DFT results

ordered PbSnS$_{0.5}$Se$_{1.5}$ in Pmm2, -1.5% uniaxial strain along [010]
functional: r2SCAN+SOC
total energy per atom referenced to zero strain: 2.497 meV/atom
longitudinal stress in uniaxial tension (+) or compression (−): -1.984 GPa